{"formula": "WCo2Cu", "sg": "I4/mmm, No. 139", "xc": "r2SCAN+rVV10", "ΔEf [eV/atom]": 0.17}